Computed values

crystal  symmetry  method  remark  result
Ni₂RuSi₅Ti  P3m1  PET-OMat-S (machine-learned potential)  -  unit-cell volume (9 atoms) 129.1 Å³
RbInBiH  R3m  r2SCAN  -  unit-cell volume (hexagonal axes, 12 atoms) 388.5 Å³
Al₉Co₃Sc  R32  PBE  -  unit cell volume (hexagonal axes, Z = 6) 1225 Å³
Bi₂Te  P3̄m1  GFN1-xTB (tight binding)  -  unit cell volume (Z = 4) 378.3 Å³
AgBrCl₄CsLa  Ima2  r2SCAN+rVV10  -  cell volume V (32 atoms) 914.2 Å³; volume per atom 28.57 Å³
Ag₄Au₄Pt  I4/mmm  PET-OMat-S (machine-learned potential)  -  conventional cell volume (Z = 2) 315.3 Å³
LaCuSi  P-6m2  revTPSS  -  cell volume 62.33 Å³; number of formula units Z 1; volume per atom 20.78 Å³
Ga₂InN₆Sc₃  C2/m  MACE-MPA-0 (machine-learned potential)  -  volume of the unit cell 270.9 Å³; number of atoms in the cell 24
Ag₂Se₂SiTe  Cmc2₁  r2SCAN  -  conventional cell volume (Z = 4) 640.6 Å³; volume per atom 26.69 Å³
CeO₆TaV₂  R3  r2SCAN+U  -  unit cell volume (hexagonal axes, Z = 3) 372.3 Å³; volume per atom 12.41 Å³
ITa₂  C2/m  PW91  -  volume of the conventional unit cell 131.1 Å³; number of atoms in the cell 6
RhB2  Pmmn  HSE06  -  unit-cell volume 54.40 Å³; number of atoms in the cell 6; volume per atom 9.067 Å³
Si₃V₅  I4/mcm  HSEsol  -  volume of the conventional unit cell (32 atoms) 396.2 Å³; volume per atom 12.38 Å³
CuIn₄Mn₃  I4/mmm  PBEsol  not the ground state  unit cell volume (16 atoms) 264.1 Å³
Ag₂Co₈Nb₅Ti  P2/m  PET-OMat-S (machine-learned potential)  -  unit cell volume (16 atoms) 225.9 Å³
WTcO4  I41md  r2SCAN  -  unit-cell volume 264.2 Å³; number of formula units Z 4; volume per atom 11.01 Å³
Zr2Pd2Cu2GaIn  P-4m2  SevenNet-l3i5 (machine-learned potential)  -  volume of the unit cell 134.1 Å³; number of formula units Z 1; volume per atom 16.76 Å³
TiWN2  Pmm2  r2SCAN  -  unit-cell volume 39.53 Å³; number of formula units Z 1
NaCdCrCl6  P-31c  r2SCAN+U+rVV10  -  volume of the unit cell 421.9 Å³; number of formula units Z 2; volume per atom 23.44 Å³
Ga₃N₄Nb₈  P6̄m2  r2SCAN  -  cell volume 213.5 Å³; number of formula units Z 1
B₄O₁₁Sc₂Sr₂  P1̄  r2SCAN  -  unit-cell volume 414.6 Å³; number of atoms in the cell 38
P₂PtRb₄  C2/m  MACE-MPA-0 (machine-learned potential)  -  cell volume 545.5 Å³; number of atoms in the cell 14
HfInIr₂  Fm3̄m  PET-OMAD-S (machine-learned potential)  -  unit cell volume (Z = 4) 268.1 Å³; volume per atom 16.76 Å³
Cl₆CsRbSn₂  P4/mmm  PBE  -  volume of the unit cell (10 atoms) 359.0 Å³; volume per atom 35.90 Å³